Gd2CF2 [P-3m1], at 600 K; r2SCAN meta-GGA; median free path of the heat carriers: 9.0 nm; v_median of heat-carrying phonons: 2.6 km s⁻¹; median phonon lifetime (heat-carrying modes): 3.8 ps
Ca2LaAgF8 [I4/mmm], at 300 K; r2SCAN meta-GGA; median free path of the heat carriers: 18 nm; v_median of heat-carrying phonons: 2.4 km s⁻¹; median phonon lifetime (heat-carrying modes): 5.9 ps
BaSr4Fe5O15 [P4/mmm], at 300 K; r²SCAN+U; median free path of the heat carriers: 11 nm; v_median of heat-carrying phonons: 3.7 km s⁻¹; median phonon lifetime (heat-carrying modes): 3.5 ps
SrZn2O3 [Immm], at 300 K; r2SCAN meta-GGA; median free path of the heat carriers: 16 nm; v_median of heat-carrying phonons: 3.1 km s⁻¹; median phonon lifetime (heat-carrying modes): 5.0 ps
NdTm3S6 [P21/m], at 600 K; r2SCAN meta-GGA; median free path of the heat carriers: 18 nm; v_median of heat-carrying phonons: 2.2 km s⁻¹; median phonon lifetime (heat-carrying modes): 8.4 ps
Ga2Te2Se [Cc], at 300 K; r²SCAN+rVV10; median free path of the heat carriers: 50 nm; v_median of heat-carrying phonons: 1.6 km s⁻¹; median phonon lifetime (heat-carrying modes): 29 ps
FeCr2O4 [I4_1/amd], at 300 K; r²SCAN+U; median free path of the heat carriers: 100 nm; v_median of heat-carrying phonons: 3.8 km s⁻¹; median phonon lifetime (heat-carrying modes): 20 ps
RbSm3F10 [Fm-3m], at 600 K; r2SCAN meta-GGA; median free path of the heat carriers: 22 nm; v_median of heat-carrying phonons: 2.4 km s⁻¹; median phonon lifetime (heat-carrying modes): 5.5 ps